First-principles data

Formula & Space group & Theory & Largest lasting magnetic moment of any d shell in the paramagnetic regime [Bohr magnetons] & max. d-shell μ$_{inst}$ [Bohr magnetons] \\
\hline
LaFeO3 & Imma & PBEsol+DMFT & 4.614 & 4.649 \\
rhombohedral Al$_{6}$MoO$_{12}$ & R$\bar{3}$, no. 148 & PBEsol+DMFT & 0.000 & 1.539 \\